Computed values

Compound; Space group; System; Theory; Remark; Result
VCo₂Ni; P4/mmm; -; r2SCAN; -; "absorption of a small sphere in water (400 to 700 nm) 7.1 μm²/μm³; absorption of a small sphere in water (700 to 1350 nm) 2.1 μm²/μm³"
CdGeP₂ chalcopyrite; -; Mn substitutional on Ge (Mn_Ge); r2SCAN with HSE06 band edges; -; "zero phonon line (electron capture at charge 0) 1.02 eV; relaxation energy (electron capture at charge 0) 0.15 eV; mean phonon energy (electron capture at charge 0) 28 meV; emission peak if radiative (electron capture at charge 0) 0.87 eV"
Al₅Ge; Cmmm; -; r2SCAN; -; phonon energy below which half of the resistivity at 77 K lies 11 meV
Sr₆InGe₂; Immm; -; r2SCAN; -; largest spin moment within a sphere 0.13 μB
Gd3Si5 on Si(001), with segregated Cl; -; -; r2SCAN with HSE06 band edges; "this method failed its lab check; 4f levels left out"; "electron barrier 0.52 eV; hole barrier 0.60 eV"
LaRh₂Bi₂; P2₁/m; -; r2SCAN; -; "interband ε2 (3 eV) 11; interband ε2 (5 eV) 10"
clausthalite (PbSe); -; electrons; PBEsol on HSE06 bands + SOC; "The mobility isn't shown to be converged with the carriers' mesh of wavevectors; HSE06's gap is hardly wider than PBEsol's, or is narrower, as it can be where PBEsol inverts the bands. The scattering would then be that of the wrong states, so the values are doubtful"; "effective density of states at 300 K 0.31 ×10¹⁹ per cm³; modelled Seebeck coefficient at 1e18 per cm3 at 300 K -310 μV/K; modelled highest power factor at 300 K 43 μW/(cm K²); electronic permittivity 21.6; static permittivity 187.9; highest phonon energy 18 meV"
Ni₄GaB; Immm; -; r2SCAN; -; "quadrupole coupling size (B) 0.429 MHz; highest NQR line (B) 0.214 MHz"